Simulation summary

Cr₃MnTa₄ (P4/mmm, no. 123) | r2SCAN meta-GGA | magnetic moment: 0.00 Bohr magnetons per atom
hexagonal MoTe₂(0001)/cubic CaF₂(111) interface | r2SCAN+rVV10 | work of separation (WoS): 0.260 J/m^2 | minimum interfacial distance: 3.22 Å | interface dipole (ID): 0.180 eV
Ba₄O₁₂Ru₃Sm (Cm, no. 8) | r2SCAN meta-GGA | net moment of the non-4f electrons: 0.00 μB per formula unit
IrScZr₂ (Immm, no. 71) | r2SCAN meta-GGA | bare intraband plasma frequency ħω_p: 4.33 eV | lowest bare plasma energy over all polarisations: 3.38 eV | lowest plasmon frequency: 15.09 eV | solar-weighted absorptance of an optically thick sample: 41 % | light transmittance τ_v of a 10 nm layer: 20 % | hyperbolic window width: 0.00 eV
AuPd₅Pt₆ (Immm, no. 71) | r2SCAN meta-GGA | partial DOS of Pd 4d states at E_F per eV and Pd atom: 1.50 | partial DOS of Pt 5d states at E_F per eV and Pt atom: 1.70 | partial DOS of Au 5d states at E_F per eV and Au atom: 0.45
trigonal Ta₂N(112̄1̄)/cubic CdS(110) interface | r2SCAN+rVV10 (remark: this method failed a lab check: work of separation) | work of separation (WoS): 1.99 J/m^2
Al₃FeSc₂ (R3̄m, no. 166) | r2SCAN meta-GGA | magnetic moment: 0.48 Bohr magnetons per atom
NbW₃ (Immm, no. 71) | r2SCAN meta-GGA (remark: metallic, and in good metals electrons carry most of the heat) | Wiedemann–Franz electronic thermal conductivity at 300 K: 180 W/(m K) | Pugh's ratio B/G: 2.21 | v_l: 5.24 km s⁻¹ | transverse sound velocity: 2.78 km s⁻¹ | average elastic wave velocity v_m: 3.11 km s⁻¹ | Θ_D: 365 K | minimum lattice thermal conductivity: 0.93 W/(m K)